First-principles data

- FeAg₃ (Pm3̄m, No. 221): AM05 (remark: not the ground state; doubtful: it includes the strain energy of another functional's geometry) ΔH_mix from the Fm3̄m end members Ag and Fe 402.3 meV/atom
- FeAg (P4/mmm, No. 123): PW91 (remark: doubtful: it includes the strain energy of another functional's geometry) ΔH_mix from the Fm3̄m end members Ag and Fe 317.4 meV/atom